First-principles data

Stillinger-Weber (force field) run on Cd3ZnTe4 (R3m) finished: shear modulus (Hill average) = 20.01 GPa, Young's modulus (Hill average) = 52.38 GPa, elastic constant C11 = 77.78 GPa, elastic constant C12 = 33.37 GPa, elastic constant C13 = 29.00 GPa, elastic constant C33 = 73.59 GPa